Experimentally, SrMoO4 (tetragonal, I41/a) has a thermal conductivity of 4 W/(m K) (single crystal, along a, 300 K). Boltzmann equation in the hybrid HSE06 predicts that the strontium molybdenum oxide SrMoO₄ (P2₁/c) (temperature: 300) has a HSE06-BTE ⟨κl⟩ at 300 K of 0.88 W m-1 K-1, a min. principal κL (300 K, BTE, HSE06) of 0.67 W m-1 K-1, a max-to-min anisotropy ratio of the phonon thermal conductivity at 300 K from HSE06 BTE calculations of 1.56, a mean frequency-normalised phonon linewidth at 300 K from HSE06 Boltzmann transport of 6.12 % and a ratio of coherences' conductivity κC to total lattice thermal conductivity at 300 K (Boltzmann equation, HSE06) of 57.54 %.

Boltzmann equation in the hybrid HSE06 gives BaZnBr4 (Pnna) (temperature: 300) a HSE06-BTE ⟨κl⟩ at 300 K of 0.45 W m-1 K-1, a min. principal κL (300 K, BTE, HSE06) of 0.32 W m-1 K-1, a max-to-min anisotropy ratio of the phonon thermal conductivity at 300 K from HSE06 BTE calculations of 1.71, a mean frequency-normalised phonon linewidth at 300 K from HSE06 Boltzmann transport of 5.30 % and a ratio of coherences' conductivity κC to total lattice thermal conductivity at 300 K (Boltzmann equation, HSE06) of 34.00 %.

Boltzmann equation in the hybrid HSE06 gives the barium magnesium manganese oxide BaMgMn₂O₆ (P-31m) (temperature: 300) (remark: without scattering by spins) a HSE06-BTE ⟨κl⟩ at 300 K of 11.69 W m-1 K-1, a lowest principal lattice thermal conductivity κ_lat at T = 300 K with the HSE06 hybrid functional of 3.66 W m-1 K-1 and a κL,max/κL,min (HSE06, 300 K) of 4.3.

Boltzmann equation in the hybrid HSE06+D3 gives ScSbTe₃ (R3m) (temperature: 300) (remark: k-mesh untested) a HSE06-BTE ⟨κl⟩ at 300 K of 3.58 W m-1 K-1, a min. principal κL (300 K, BTE, HSE06) of 2.18 W m-1 K-1 and a max-to-min anisotropy ratio of the phonon thermal conductivity at 300 K from HSE06 BTE calculations of 1.96.

Boltzmann equation in the hybrid HSE06 gives RaPo (Fm-3m) (temperature: 300) a HSE06-BTE ⟨κl⟩ at 300 K of 4.36 W m-1 K-1, a min. principal κL (300 K, BTE, HSE06) of 4.36 W m-1 K-1, a max-to-min anisotropy ratio of the phonon thermal conductivity at 300 K from HSE06 BTE calculations of 1.00, a mean frequency-normalised phonon linewidth at 300 K from HSE06 Boltzmann transport of 1.30 % and a ratio of coherences' conductivity κC to total lattice thermal conductivity at 300 K (Boltzmann equation, HSE06) of 1.00 %.

Boltzmann equation in the hybrid HSE06+D3 predicts that YOBr (P4/nmm) (temperature: 300) (remark: relaxed again to a c axis 8% shorter than its try's) has a HSE06-BTE ⟨κl⟩ at 300 K of 6.08 W m-1 K-1, a lowest principal lattice thermal conductivity κ_lat at T = 300 K with the HSE06 hybrid functional of 1.43 W m-1 K-1, a κL,max/κL,min (HSE06, 300 K) of 5.9, a mean phonon Γ/ω (HSE06, 300 K) of 1.6 % and a ratio of coherences' conductivity κC to total lattice thermal conductivity at 300 K (Boltzmann equation, HSE06) of 1.89 %.

Boltzmann equation in the hybrid HSE06 predicts that LuYO₂(O₂) (Cm) (temperature: 300) has a HSE06-BTE ⟨κl⟩ at 300 K of 14.60 W m-1 K-1, a min. principal κL (300 K, BTE, HSE06) of 11.68 W m-1 K-1, a max-to-min anisotropy ratio of the phonon thermal conductivity at 300 K from HSE06 BTE calculations of 1.40, a mean frequency-normalised phonon linewidth at 300 K from HSE06 Boltzmann transport of 1.28 % and a ratio of coherences' conductivity κC to total lattice thermal conductivity at 300 K (Boltzmann equation, HSE06) of 1.11 %.